Simulation summary

With GW (G₀W₀@PBEsol), we obtain for bromine on the iodine site in caesium calcium iodide (space group No. 167) (substitution level 1/18) (remark: doubtful: the cells may differ in a second way, such as a distortion that only some of them made, so their differences needn't come from the stated change) a calculated largest spacing between adjacent energy levels near the Fermi level of 5.771 eV and a calculated HOMO-LUMO gap of 5.771 eV. Calculations on neutral interstitial oxygen in InAl5P2Sb4 (space group No. 1) (supercell size: 36 atoms) with r2SCAN+D3(BJ)-ATM yield a calculated largest spacing between adjacent energy levels near the Fermi level of 0.952 eV and a calculated HOMO-LUMO gap of 0.952 eV.